DFT results

| crystal | space group | method | cell volume [Å³] | number of formula units Z |
|---|---|---|---|---|
| NaMgP | P4/nmm | r2SCAN | 127.7 | 2 |